{"compound": "yttrium(III) fluoride", "space_group": "P63/m, No. 176", "method": "r2SCAN", "K/G": 2.00, "v_l [km s⁻¹]": 5.28, "shear sound velocity [km s⁻¹]": 2.89, "Debye-averaged speed of sound [km s⁻¹]": 3.23, "θ_Debye [K]": 405, "minimum lattice thermal conductivity κ_min [W/(m K)]": 1.1}
{"compound": "Mn2Fe2Rh5Hg3", "space_group": "Pmmm, No. 47", "method": "r2SCAN", "atomic volume [A^3/atom]": 16.1}
{"compound": "dinickel trisulfide", "space_group": "R-3c, No. 167", "method": "r2SCAN", "ε_2^inter(3 eV)": 11, "ε_2^inter(5 eV)": 3.0}
{"compound": "ScAl(BO3)2", "space_group": "R-3", "method": "r2SCAN", "high-frequency dielectric constant": 3.37, "ionic permittivity": 7.52, "RI": 1.84, "birefringence Δn": 0.076, "sub-gap reflectivity R": 0.087, "optical polarizability [Å³ per formula unit]": 9.41}